crystal  space group  case  functional  remark  result
Mg1 O1  -  interstitial F diffusion, +1 charge state  DFT-HSE06  At the highest saddle the closed shell isn't the lowest electronic state  migration barrier for 3D percolation 3.23 eV
N1 P2 Sc6  P2_1/c, No. 14  -  DFT-r2SCAN  -  bulk modulus B_0 93 GPa
Cd1 Te1  -  complex of the Cd vacancy and a Na atom occupying a Cd lattice site  DFT-r2SCAN  -  binding energy for (Na_Cd-V_Cd)⁻ formed from Na_Cd⁻ + V_Cd⁰ (energy released on pairing) 0.55 eV; binding energy for (Na_Cd-V_Cd)³⁻ formed from Na_Cd⁻ + V_Cd²⁻ (energy released on pairing) -0.60 eV
Au1 Nb1 Ti2  P4/mmm, No. 123  -  DFT-r2SCAN  -  avg. Bader charge (Ti) 1.12 e; avg. Bader charge (Nb) -0.31 e; avg. Bader charge (Au) -1.92 e